Calculated properties

PET-MAD-S 1.6 (machine-learned potential) run on orthorhombic WMo5Nb6 in Imm2 finished: volume of the unit cell = 403.4 Å³, number of formula units Z = 2, volume per atom = 16.81 Å³
r2SCAN+U run on CoIn2VO6 in Pc finished: unit cell volume (20 atoms) = 217.4 Å³
DFT (r2SCAN) run on Ta2MoIr3 in Pmc21 finished: unit-cell volume = 186.6 Å³, number of atoms in the cell = 12
DFT (r2SCAN) run on GeSi3 in C2/m finished: cell volume = 331.2 Å³, number of atoms in the cell = 16